Computed values

| Crystal | Symmetry | Case | Method | Result |
|---|---|---|---|---|
| (0 1 0)-oriented weberite-type La3NbO7 surface | Pnma, orthorhombic | La termination above 2 O, from the bulk band edges | r2SCAN | surface electron affinity -0.2 eV |
| AgCuGa2Te2Se2 | C2, monoclinic | point defect N_{Te}, in the growth that favours it most | r²SCAN+rVV10 with HSE06 band edges | formation energy with Fermi level in mid gap 2.17 eV |
| calcium iridium boride (CaIrB) | Cmce, orthorhombic | - | r2SCAN | states at the Fermi level per eV per atom of its element (Ca 3d) 0.14; states at the Fermi level per eV per atom of its element (Ir 5d) 0.23; states at the Fermi level per eV per atom of its element (B 2p) 0.32 |
| CuHfO3 | Cc | - | r2SCAN | net moment 0.0 μB/atom |
| Ag3(SO4)F | P-43m, cubic | - | r2SCAN | gap slope with pressure -6.3 meV/GPa; theoretical gap slope with log volume 0.47 eV; theoretical least direct gap slope with log volume -0.53 eV; hydrostatic bulk modulus 74.0 GPa |
| copper iron tin sulfide (Cu2FeSnS4) | P-42m, tetragonal | - | r2SCAN | bulk modulus 77 GPa |
| MgRuIn4 | I4/mcm | - | r2SCAN | states at the Fermi level per eV per atom of its element (Ru 4d) 1.08; states at the Fermi level per eV per atom of its element (In 5s) 0.10; states at the Fermi level per eV per atom of its element (In 5p) 0.46 |
| Nd3AgSiSe7 | P63, hexagonal | - | r²SCAN+rVV10 | electron mass (in the ab plane) 1.1 m_e; electron mass (along c) 0.60 m_e |
| tetragonal Ca4As2O(001)/zinc-blende AlSb(110) heterojunction | - | - | r²SCAN+rVV10 with HSE06 band edges | valence offset (film less substrate) -0.328 eV; conduction offset (film less substrate) -0.0226 eV |
| cesium bismuth tin telluride (CsBiSnTe3) | P21/m, monoclinic | - | r²SCAN+rVV10 | electron mass (along b) 0.13 m_e; electron mass (at 5° from the normal to the bc plane) 1.1 m_e; electron mass (at 5° from c) 2.2 m_e |
| MnV2TeO7 | P-1, triclinic | - | r²SCAN+U | site moments (Mn) 4.11 μB |
| intermetallic BaCaAuGa | R3m, rhombohedral | - | WC | density of states within about 0.2 eV of the Fermi level 0.671 states/eV per atom |
| In2Ga2NP2As | Pmm2, orthorhombic | - | r2SCAN | energy of formation -0.3 eV/atom |
| ScTiAl6 | P4/mmm | Ga substituting for Al (next to 8 Al, 2 Sc and 2 Ti), 1 in 24 | PBEsol+DMFT | largest lasting moment of a d shell in the paramagnet 0.142 μB; largest instantaneous moment of a d shell 1.655 μB |
| cesium lithium neptunium oxide (Cs4LiNp3O12) | I4/mmm, tetragonal | - | r²SCAN+U | nearest neighbours (Np–O) 1.86 Å; nearest neighbours (Li–O) 2.52 Å; nearest neighbours (Cs–O) 3.11 Å |
| ordered Mg0.5Zn0.5Pt2Ga | R-3m, rhombohedral | - | r2SCAN | reflectance (450 nm) 37 %; reflectance (550 nm) 48 %; reflectance (633 nm) 62 %; reflectance (650 nm) 64 % |